Computed values

r²SCAN+rVV10 predicts that C16H4N4Cl4 (space group P-1) has a nearest-neighbour bond length d(C–H) of 1.08 Å, a nearest-neighbour bond length d(C–N) of 1.29 Å, a closest C–C contact distance of 1.38 Å and a nearest-neighbour bond length d(C–Cl) of 1.72 Å.
r2SCAN gives BaTa2O6 (space group P-31m) a nearest-neighbour bond length d(Ta–O) of 1.99 Å and a nearest-neighbour bond length d(Ba–O) of 2.73 Å.
r2SCAN predicts that γ-MoC has a nearest-neighbour bond length d(Mo–C) of 2.19 Å.
r2SCAN predicts that Rb2Cu3AcF12 (space group R-3m) has a nearest-neighbour bond length d(Cu–F) of 1.87 Å, a nearest-neighbour bond length d(Ac–F) of 2.56 Å and a nearest-neighbour bond length d(Rb–F) of 2.70 Å.
r2SCAN gives Mg2AlVO6 (space group R3) a nearest-neighbour bond length d(V–O) of 1.78 Å, a nearest-neighbour bond length d(Al–O) of 1.81 Å and a nearest-neighbour bond length d(Mg–O) of 1.99 Å.
r2SCAN predicts that LaHfSn (space group P4/nmm) has a nearest-neighbour bond length d(Hf–Sn) of 3.05 Å and a nearest-neighbour bond length d(La–Sn) of 3.30 Å.
r2SCAN gives Sc5MgRh4 (space group P4/mmm) a nearest-neighbour bond length d(Sc–Rh) of 2.75 Å and a nearest-neighbour bond length d(Sc–Mg) of 3.19 Å.
r2SCAN predicts that Ti3Zn (space group Pmmn) has a closest Ti–Ti contact distance of 2.73 Å and a nearest-neighbour bond length d(Ti–Zn) of 2.77 Å.